Calculated properties

When tellurium dioxide [P212121] is calculated with DFT (PBEsol), the unit-cell volume is 179.2 Å³, the number of formula units Z is 4 and the volume per atom is 14.93 Å³.